DFT results

Within DFT-r2SCAN, YNi4B2 (yttrium nickel boride) [P4_2/mnm] is found to have a bulk modulus of 202 GPa.

Ho7Rh3 [P63mc] was studied in DFT-r2SCAN, where its bulk modulus equals 64 GPa.

MnFeF6 (manganese iron fluoride) [C2/c] was studied in r2SCAN+U, where its bulk modulus equals 27 GPa.

Within DFT-r2SCAN, Na3Y3HfS8 (sodium yttrium hafnium sulfide) [R-3m] is found to have a bulk modulus of 44 GPa.

Within r2SCAN+U, CuMnAsO4 [Cmcm] is found to have a bulk modulus of 124 GPa.

SrSi7N10 [Pc] was studied in DFT-r2SCAN, where its bulk modulus equals 165 GPa.

BaYbCu2Se2F2 [P4mm] was studied in SevenNet-l3i5 (machine-learned potential), where its bulk modulus equals 56 GPa.

TiCuAl2 [P4/mmm] was studied in DFT-PBEsol, where its bulk modulus equals 126 GPa.

the Ir-Rh compound IrRh3 [Pm-3m] was studied in SOGGA, where its bulk modulus equals 333 GPa.

Within DFT-r2SCAN, stannite Ag2ZnSiS4 is found to have a bulk modulus of 69 GPa.

Within DFT-r2SCAN, Mn3AuN [Pm-3m] is found to have a bulk modulus of 152 GPa.

SrLaIr4Ge4 (strontium lanthanum iridium germanide) [P4/mmm] was studied in DFT-r2SCAN, where its bulk modulus equals 122 GPa.

MgHfPd2Sb2 [I-42d] was studied in DFT-r2SCAN, where its bulk modulus equals 109 GPa.

Within MACE-MPA-0 (machine-learned potential), Rb2MgCl2Br2 [I4/mmm] is found to have a bulk modulus of 18 GPa.

BaPbHgO2Br2 [Cm] was studied in r2SCAN+rVV10, where its bulk modulus equals 39 GPa.

MgIr8Al7 [P4/mmm] was studied in DFT-r2SCAN, where its bulk modulus equals 239 GPa.

Within DFT-PBEsol, BeInAlTe3Se [P1] is found to have a bulk modulus of 37 GPa.

Within r2SCAN+rVV10, Cs2CdSiSe4 [Pca2_1] is found to have a bulk modulus of 25 GPa.

Fe4O3F5 [Cmcm] was studied in r2SCAN+U, where its bulk modulus equals 147 GPa.

Rb2SnSiTe4 [P2_1/c] was studied in r2SCAN+rVV10, where its bulk modulus equals 16 GPa.

Within DFT-HSE06, Hf2SiC [P6_3/mmc] is found to have a bulk modulus of 172 GPa.

CaFe2Ge2 (calcium iron germanide) [C2/m] was studied in DFT-r2SCAN, where its bulk modulus equals 82 GPa.

Within DFT-r2SCAN, the Y-Ni-Cu-Zn compound YNiCu2Zn [Imm2] is found to have a bulk modulus of 110 GPa.

the Ca-Pd-Zn compound Ca2PdZn [P2_1/m] was studied in DFT-r2SCAN, where its bulk modulus equals 42 GPa.